Q: What does r2SCAN+U give for Cs2TlCu3O3 (No. 82)?
A: The unit cell volume is 1670 Å³, the number of formula units Z is 8 and the volume per atom is 23.19 Å³.

Task: estimate the rVV10 result for SbF3 (Ama2).
Answer: volume of the conventional unit cell 253.0 Å³ and number of formula units Z 4

Task: estimate the PET-OMAD-S (machine-learned potential) result for Y4GaAu3 (No. 8).
Answer: unit-cell volume 368.0 Å³ and number of formula units Z 2

Task: estimate the HSE result for LaWF6 (No. 225).
Answer: unit cell volume 666.8 Å³ and number of atoms in the cell 32

Q: What does DFT-LDA give for Sn7C (No. 25)?
A: The unit-cell volume (Z = 1) is 220.9 Å³ and the volume per atom is 27.61 Å³.

Q: What does r2SCAN+U give for Rb3Ba2UO6 (C2/m)?
A: The unit-cell volume is 491.0 Å³, the number of atoms in the cell is 24 and the volume per atom is 20.46 Å³.

Q: What does r²SCAN give for NiCu3Al7 (No. 160)?
A: The conventional cell volume (hexagonal axes, 33 atoms) is 494.7 Å³.

Task: estimate the PET-MAD-S 1.6 (machine-learned potential) result for PbBiO2Cl (Cmcm).
Answer: unit cell volume (Z = 4) 395.8 Å³